Computed values

r²SCAN+U run on dwornikite (NiSO4·H2O) finished: valence-band hole effective mass at an angle of 2° to c = 2.2 m0, hole effective mass along b = 2.8 m0
r²SCAN+rVV10 run on C9H8CuN4O3 (space group P-1) finished: m*_h,a = 4.4 m0
r²SCAN+U run on RaCo2(PO4)2 (space group R-3) finished: basal-plane hole effective mass = 5.0 m0
DFT (r2SCAN) run on Hf2FeNiBi2 (space group I-42d) finished: basal-plane hole effective mass = 1.4 m0, c-axis hole effective mass = 9.1 m0
r²SCAN+rVV10 run on TlAg2IrCl6 (space group R-3) finished: basal-plane hole effective mass = 1.5 m0, c-axis hole effective mass = 5.4 m0
r²SCAN+rVV10 run on Rb2PbSn2S4 (space group C2/m) finished: hole effective mass along b = 0.22 m0, m*_h,a = 1.9 m0, hole effective mass perpendicular to the ab plane = 10 m0
r²SCAN+rVV10 run on C20H15FN2O2 (space group P-1) finished: effective hole mass at 11 degrees from the direction perpendicular to the a–c plane = 5.8 m0, m_h at 10° to [100] = 8.8 m0, hole effective mass at 3 degrees from the direction perpendicular to the ab plane = 37 m0
r²SCAN+rVV10 run on ReBr4 (space group C2/m) finished: hole effective mass along b = 0.67 m0, valence-band hole effective mass at an angle of 7° to c = 2.2 m0, effective mass of holes at 7° to the bc-plane normal = 5.6 m0
DFT (r2SCAN) run on RbCuUS4 (space group P-1) finished: valence-band hole effective mass at an angle of 5° to c = 4.5 m0, m_h at 11° to [100] = 8.6 m0, effective hole mass at 11 degrees from the direction perpendicular to the a–c plane = 40 m0
DFT (r2SCAN) run on CeCuMgS3 (space group P21/m) finished: hole effective mass along b = 4.0 m0, valence-band hole effective mass at an angle of 10° to c = 41 m0
DFT (r2SCAN) run on AuSc3O6 (space group P-1) finished: effective hole mass at 23 degrees from the direction perpendicular to the a–c plane = 1.3 m0, hole mass m_h at 16 degrees from [011] = 2.5 m0, effective mass of holes at 7° to the bc-plane normal = 6.0 m0
DFT (r2SCAN) run on BaWN3 (space group P1) finished: hole mass m_h at 17 degrees from [10−1] = 0.59 m0, m_h at 10° to [100] = 1.9 m0, hole effective mass perpendicular to the ac plane = 12 m0
DFT (r2SCAN) run on Ag2Cr2TiS6 (space group P-31m) finished: basal-plane hole effective mass = 0.56 m0, c-axis hole effective mass = 0.34 m0
r²SCAN+rVV10 run on Na2In2Te3S (space group C2) finished: m_h at 4° to [100] = 0.34 m0, hole effective mass along b = 1.7 m0, hole effective mass at 4 degrees from the direction perpendicular to the ab plane = 1.9 m0
DFT (r2SCAN) run on BiMgF5 (space group Immm) finished: m*_h,a = 0.98 m0
r²SCAN+rVV10 run on C19H12INO (space group P21) finished: m_h at 4° to [100] = 5.9 m0, hole effective mass along b = 36 m0, hole effective mass at 4 degrees from the direction perpendicular to the ab plane = 39 m0